Calculations on the (112) surface of La2MgZn4Ga3 (space group P-4m2) (ending in ZnGa over La2MgZn2Ga) with DFT-r2SCAN yield a Zn surface-atom displacement along the outward normal, referenced to the slab center of -0.26 angstrom and a Ga surface-atom displacement along the outward normal, referenced to the slab center of -0.22 angstrom.

With DFT-PBEsol, we obtain for a neutral Na vacancy (site 1 of 4) in Na4TiO4 (space group P-1) (36-atom cell) a cell spin magnetic moment of 1 μB and a largest on-site spin moment of 0.162 μB.

Calculations on orthorhombic Ca3Pd2Zn9 (space group No. 71) with DFT-r2SCAN yield a palladium electric field gradient (Vzz) of 4.89 ×10²¹ V/m², a Pd-site field-gradient asymmetry parameter of 0.36, an unsigned quadrupole coupling constant (QCC) of Pd of 78.0 MHz and a highest-frequency Pd NQR line of 22.9 MHz.

With r2SCAN+rVV10, we obtain for C20H24Cl6Sn2 (space group P-1) a ΔEf of -0.24 eV atom⁻¹.

With DFT (LDA), we obtain for a (001) slab of monoclinic Ba2Si3O8 (dibarium trisilicate) (space group No. 14) (d_slab = 13.9 Å) a valence band maximum below the vacuum level of 3.59 eV.

With r2SCAN+rVV10, we obtain for Gd5CoSb2 (space group Pnma) a mean Bader basin volume V_Bader of Gd of 21.8 Å^3, a mean Bader basin volume V_Bader of Co of 28.7 Å^3 and a mean Bader basin volume V_Bader of Sb of 38.9 Å^3.

With sX-LDA, we obtain for trigonal AgCu3Al2 (space group No. 156) a density of states N(E) averaged over approximately EF ± 0.2 eV of 0.246 states/eV per atom.

With r2SCAN+SOC, we obtain for Al substituting for Ga in YScCu2Ga2 (space group P-3m1) (1 in 12) a density of states N(E) averaged over approximately EF ± 0.4 eV of 0.470 states/eV per atom.

With DFT-r2SCAN, we obtain for rhombohedral Y2TeH4 (space group No. 166) (remark: doubtful) a me* of 1.14 mₑ.

With DFT-PBEsol, we obtain for rhombohedral Na2CuRhCl6 (space group No. 146) a softest optical mode frequency at q = 0 (negative if unstable) of 65.93 cm-1.

Calculations on monoclinic Pd2PtGa2 (space group No. 5) with DFT-HSE06 yield an atomic volume of 15.5 Å^3/atom.

With r2SCAN+U, we obtain for monoclinic Sr2Ca2CoFe3O12 (space group No. 6) a m(Co) of 2.47 μB.